First-principles data

We ran r2SCAN+U on In2GaVO6 (R3) and found that its net spin moment is 0.00 μ_B/atom.
We ran r2SCAN+rVV10 on orthorhombic AuCeRbTe<sub>3</sub> (Cmcm) and found that its net spin moment is 0.00 μ_B/atom.
We ran DFT (r2SCAN) on Zn2V2O7 (C2/c) and found that its net spin moment is 0.00 μ_B/atom.
When orthorhombic Co<sub>5</sub>Fe<sub>2</sub>Si(100) surface (Pbam) (9.6 Å film) is calculated with DFT (r2SCAN), the net spin moment is 1.77 μ_B/atom.